Simulation summary

DD-RSH-CAM run on orthorhombic barium niobium oxide BaNb2O4 (Pbcm), Cl_O defect, Wyckoff 4d, x = 0.48, y = 0.65, z = 0.25 finished: trap level E_t − E_v (1+/0) = 0.70 eV, trap depth E_c − E_t (1+/0) = 0.86 eV, trap level E_t − E_v (0/1-) = 0.79 eV, trap depth E_c − E_t (0/1-) = 0.77 eV